Computed values

According to r²SCAN, La$_2$ScSbO$_7$ [Imma] (T = 300 K) has a single-grain lattice thermal conductivity κ$_l$ (a axis, 100 nm grain) of 2.4 W/mK, a single-grain lattice thermal conductivity κ$_l$ (b axis, 100 nm grain) of 2.9 W/mK and a c-axis lattice thermal conductivity of a single 100 nm grain of 2.4 W/mK. At the r2SCAN+U level, Cu$_2$NiGeO$_4$ [P2/m] (T = 600 K) shows a single-grain lattice thermal conductivity κ$_l$ (a axis, 100 nm grain) of 5.2 W/mK, a single-grain lattice thermal conductivity κ$_l$ (b axis, 100 nm grain) of 5.6 W/mK and a c-axis lattice thermal conductivity of a single 100 nm grain of 8.8 W/mK. According to r2SCAN+rVV10, AgIn5Te8 [P-42m] (at 600 K) has a single-grain lattice thermal conductivity κ$_l$ (a axis, 100 nm grain) of 0.81 W/mK, a single-grain lattice thermal conductivity κ$_l$ (b axis, 100 nm grain) of 0.81 W/mK and a c-axis lattice thermal conductivity of a single 100 nm grain of 0.39 W/mK. At the r2SCAN+U level, rhombohedral CrVMo2O6 (chromium vanadium molybdenum oxide) [R3] (at 600 kelvin) shows a single-grain lattice thermal conductivity κ$_l$ (a axis, 100 nm grain) of 7.0 W/mK, a single-grain lattice thermal conductivity κ$_l$ (b axis, 100 nm grain) of 7.0 W/mK and a c-axis lattice thermal conductivity of a single 100 nm grain of 8.1 W/mK. At the r2SCAN+U level, MnSiO$_3$ [Pbcn] (T = 600 K) shows a single-grain lattice thermal conductivity κ$_l$ (a axis, 100 nm grain) of 1.1 W/mK, a single-grain lattice thermal conductivity κ$_l$ (b axis, 100 nm grain) of 1.1 W/mK and a c-axis lattice thermal conductivity of a single 100 nm grain of 2.8 W/mK. According to r²SCAN, Sm$_2$SnS$_5$ [Pbam] (T = 300 K) has a single-grain lattice thermal conductivity κ$_l$ (a axis, 100 nm grain) of 1.7 W/mK, a single-grain lattice thermal conductivity κ$_l$ (b axis, 100 nm grain) of 2.3 W/mK and a c-axis lattice thermal conductivity of a single 100 nm grain of 3.4 W/mK. According to r2SCAN+U, CaMnRuO$_6$ [P312] (T = 300 K) (remark: metallic, and in good metals electrons carry most of the heat; the lattice part leaves out scattering by electrons, so may be too high) has a single-grain lattice thermal conductivity κ$_l$ (a axis, 100 nm grain) of 4.7 W/mK, a single-grain lattice thermal conductivity κ$_l$ (b axis, 100 nm grain) of 4.7 W/mK and a c-axis lattice thermal conductivity of a single 100 nm grain of 2.3 W/mK. According to r2SCAN+rVV10, Cs2NaYSb2 [Ibam] (at 300 K) has a single-grain lattice thermal conductivity κ$_l$ (a axis, 100 nm grain) of 0.86 W/mK, a single-grain lattice thermal conductivity κ$_l$ (b axis, 100 nm grain) of 0.54 W/mK and a c-axis lattice thermal conductivity of a single 100 nm grain of 1.2 W/mK. According to r²SCAN, NaBa$_3$BiO$_6$ [R$\bar{3}$c] (T = 300 K) has a single-grain lattice thermal conductivity κ$_l$ (a axis, 100 nm grain) of 2.2 W/mK, a single-grain lattice thermal conductivity κ$_l$ (b axis, 100 nm grain) of 2.2 W/mK and a c-axis lattice thermal conductivity of a single 100 nm grain of 2.4 W/mK. According to r²SCAN, Zr4O5N2 [I4cm] (at 300 K) has a single-grain lattice thermal conductivity κ$_l$ (a axis, 100 nm grain) of 3.9 W/mK, a single-grain lattice thermal conductivity κ$_l$ (b axis, 100 nm grain) of 3.9 W/mK and a c-axis lattice thermal conductivity of a single 100 nm grain of 4.3 W/mK. According to r²SCAN, MnSc$_2$HfS$_6$ [R3] (T = 600 K) has a single-grain lattice thermal conductivity κ$_l$ (a axis, 100 nm grain) of 1.1 W/mK, a single-grain lattice thermal conductivity κ$_l$ (b axis, 100 nm grain) of 1.1 W/mK and a c-axis lattice thermal conductivity of a single 100 nm grain of 1.3 W/mK. According to r²SCAN, Li2Ag3PuO6 [C2/m] (at 300 K) has a single-grain lattice thermal conductivity κ$_l$ (a axis, 100 nm grain) of 2.3 W/mK, a single-grain lattice thermal conductivity κ$_l$ (b axis, 100 nm grain) of 2.1 W/mK and a c-axis lattice thermal conductivity of a single 100 nm grain of 6.5 W/mK. According to r2SCAN+rVV10, Ca$_5$Al$_2$Sb$_6$ [Pbam] (T = 300 K) has a single-grain lattice thermal conductivity κ$_l$ (a axis, 100 nm grain) of 1.1 W/mK, a single-grain lattice thermal conductivity κ$_l$ (b axis, 100 nm grain) of 1.1 W/mK and a c-axis lattice thermal conductivity of a single 100 nm grain of 2.1 W/mK. According to r²SCAN, ZnBe$_3$O$_4$ [I$\bar{4}$2m] (T = 300 K) has a single-grain lattice thermal conductivity κ$_l$ (a axis, 100 nm grain) of 19 W/mK, a single-grain lattice thermal conductivity κ$_l$ (b axis, 100 nm grain) of 19 W/mK and a c-axis lattice thermal conductivity of a single 100 nm grain of 18 W/mK. At the r²SCAN level, monoclinic ordered In0.5Ga0.5AlO3 [C2/c] (at 600 kelvin) shows a single-grain lattice thermal conductivity κ$_l$ (a axis, 100 nm grain) of 2.6 W/mK, a single-grain lattice thermal conductivity κ$_l$ (b axis, 100 nm grain) of 2.1 W/mK and a c-axis lattice thermal conductivity of a single 100 nm grain of 3.5 W/mK. At the r2SCAN+rVV10 level, BaMg2Bi2 [P-3m1] (at 300 K) shows a single-grain lattice thermal conductivity κ$_l$ (a axis, 100 nm grain) of 4.7 W/mK, a single-grain lattice thermal conductivity κ$_l$ (b axis, 100 nm grain) of 4.7 W/mK and a c-axis lattice thermal conductivity of a single 100 nm grain of 4.4 W/mK. According to r²SCAN, YIn(AsO4)2 [I-4m2] (at 600 K) has a single-grain lattice thermal conductivity κ$_l$ (a axis, 100 nm grain) of 2.3 W/mK, a single-grain lattice thermal conductivity κ$_l$ (b axis, 100 nm grain) of 2.3 W/mK and a c-axis lattice thermal conductivity of a single 100 nm grain of 3.1 W/mK. At the r²SCAN level, Sr$_6$Co(CN$_2$)$_2$N$_3$ [P2$_1$2$_1$2] (T = 300 K) shows a single-grain lattice thermal conductivity κ$_l$ (a axis, 100 nm grain) of 1.3 W/mK and a single-grain lattice thermal conductivity κ$_l$ (b axis, 100 nm grain) of 0.80 W/mK. At the r²SCAN level, Zn$_2$(PO$_4$)(OH) [P$\bar{1}$] (T = 300 K) shows a single-grain lattice thermal conductivity κ$_l$ (a axis, 100 nm grain) of 2.4 W/mK, a single-grain lattice thermal conductivity κ$_l$ (b axis, 100 nm grain) of 2.8 W/mK and a c-axis lattice thermal conductivity of a single 100 nm grain of 2.1 W/mK. According to r²SCAN, Cu$_2$C$_3$S$_3$ [P$\bar{1}$] (T = 300 K) (remark: metallic, and in good metals electrons carry most of the heat; the lattice part leaves out scattering by electrons, so may be too high) has a single-grain lattice thermal conductivity κ$_l$ (a axis, 100 nm grain) of 0.69 W/mK, a single-grain lattice thermal conductivity κ$_l$ (b axis, 100 nm grain) of 1.4 W/mK and a c-axis lattice thermal conductivity of a single 100 nm grain of 1.2 W/mK. At the r2SCAN+U level, LiFePO$_4$ [Cmcm] (T = 300 K) shows a single-grain lattice thermal conductivity κ$_l$ (a axis, 100 nm grain) of 5.2 W/mK, a single-grain lattice thermal conductivity κ$_l$ (b axis, 100 nm grain) of 4.8 W/mK and a c-axis lattice thermal conductivity of a single 100 nm grain of 5.3 W/mK. According to r²SCAN, La2MgGeO6 [R-3] (at 600 K) has a single-grain lattice thermal conductivity κ$_l$ (a axis, 100 nm grain) of 1.6 W/mK, a single-grain lattice thermal conductivity κ$_l$ (b axis, 100 nm grain) of 1.6 W/mK and a c-axis lattice thermal conductivity of a single 100 nm grain of 1.9 W/mK. At the r2SCAN+U level, trirutile LiFe$_2$F$_6$ [P4$_2$nm] (T = 300 K) shows a single-grain lattice thermal conductivity κ$_l$ (a axis, 100 nm grain) of 3.0 W/mK, a single-grain lattice thermal conductivity κ$_l$ (b axis, 100 nm grain) of 3.0 W/mK and a c-axis lattice thermal conductivity of a single 100 nm grain of 2.3 W/mK. At the r2SCAN+U level, SrVSi2O6 [C2/c] (at 600 K) shows a single-grain lattice thermal conductivity κ$_l$ (a axis, 100 nm grain) of 3.0 W/mK, a single-grain lattice thermal conductivity κ$_l$ (b axis, 100 nm grain) of 2.3 W/mK and a c-axis lattice thermal conductivity of a single 100 nm grain of 4.2 W/mK. At the r2SCAN+rVV10 level, Ge$_2$Se$_3$ [R$\bar{3}$m] (T = 300 K) (remark: metallic, and in good metals electrons carry most of the heat; the lattice part leaves out scattering by electrons, so may be too high) shows a single-grain lattice thermal conductivity κ$_l$ (a axis, 100 nm grain) of 3.3 W/mK, a single-grain lattice thermal conductivity κ$_l$ (b axis, 100 nm grain) of 3.3 W/mK and a c-axis lattice thermal conductivity of a single 100 nm grain of 0.47 W/mK. According to r²SCAN, CuCd$_2$(PO$_4$)$_2$ [P$\bar{1}$] (T = 600 K) has a single-grain lattice thermal conductivity κ$_l$ (a axis, 100 nm grain) of 1.8 W/mK, a single-grain lattice thermal conductivity κ$_l$ (b axis, 100 nm grain) of 1.6 W/mK and a c-axis lattice thermal conductivity of a single 100 nm grain of 1.6 W/mK. At the r²SCAN level, SrCa3Si2 [Pmc21] (at 600 K) shows a single-grain lattice thermal conductivity κ$_l$ (a axis, 100 nm grain) of 0.91 W/mK, a single-grain lattice thermal conductivity κ$_l$ (b axis, 100 nm grain) of 0.85 W/mK and a c-axis lattice thermal conductivity of a single 100 nm grain of 0.85 W/mK. According to r²SCAN, CaSiTeO6 [P312] (at 600 K) has a single-grain lattice thermal conductivity κ$_l$ (a axis, 100 nm grain) of 6.1 W/mK, a single-grain lattice thermal conductivity κ$_l$ (b axis, 100 nm grain) of 6.1 W/mK and a c-axis lattice thermal conductivity of a single 100 nm grain of 2.4 W/mK. At the r2SCAN+rVV10 level, LaTeCl [P4/nmm] (T = 600 K) shows a single-grain lattice thermal conductivity κ$_l$ (a axis, 100 nm grain) of 2.0 W/mK, a single-grain lattice thermal conductivity κ$_l$ (b axis, 100 nm grain) of 2.0 W/mK and a c-axis lattice thermal conductivity of a single 100 nm grain of 1.4 W/mK. According to r²SCAN, Mg$_2$SnGeP$_4$ [I$\bar{4}$] (T = 600 K) has a single-grain lattice thermal conductivity κ$_l$ (a axis, 100 nm grain) of 4.3 W/mK, a single-grain lattice thermal conductivity κ$_l$ (b axis, 100 nm grain) of 4.3 W/mK and a c-axis lattice thermal conductivity of a single 100 nm grain of 4.5 W/mK. At the r²SCAN level, ZnRuTeO6 [P42nm] (at 300 K) shows a single-grain lattice thermal conductivity κ$_l$ (a axis, 100 nm grain) of 9.2 W/mK, a single-grain lattice thermal conductivity κ$_l$ (b axis, 100 nm grain) of 9.2 W/mK and a c-axis lattice thermal conductivity of a single 100 nm grain of 9.8 W/mK. At the r2SCAN+rVV10 level, Rb$_3$PS$_4$ [Pnma] (T = 300 K) shows a single-grain lattice thermal conductivity κ$_l$ (a axis, 100 nm grain) of 0.34 W/mK, a single-grain lattice thermal conductivity κ$_l$ (b axis, 100 nm grain) of 0.46 W/mK and a c-axis lattice thermal conductivity of a single 100 nm grain of 0.31 W/mK.